Q: What does DFT (PBE) give for A15 Ti3Hg?
A: The unit cell volume (Z = 2) is 140.2 Å³.